First-principles data

Formula  Symmetry  System  Method  Remark  Result
Cu2HgO4  No. 88  -  Meep, on r2SCAN with the gap of HSE06  -  extinction ratio of the wire grid at 365 nm 30.7 dB; 365 nm transmittance as a wire-grid polarizer 64 %
Pd4SnSb3  No. 44  gap: HSE06, wavelength: 365, period: 100, width: 30, height: 150  an index that was given by hand  with an index that was given by hand  extinction ratio of the wire grid at 365 nm 23.6 dB; 365 nm transmittance as a wire-grid polarizer 68 %; 365 nm refractive index (RI) of the film 1.51; thin-film extinction coefficient (k) at λ = 365 nm 2.88
Cu3AsSe3S  No. 8  -  Meep, on r2SCAN  -  extinction ratio of the wire grid at 365 nm 19.1 dB; 365 nm transmittance as a wire-grid polarizer 67 %
Sr2N  R-3m  -  Meep, on r2SCAN  -  extinction ratio of the wire grid at 365 nm 10.4 dB; 365 nm transmittance as a wire-grid polarizer 65 %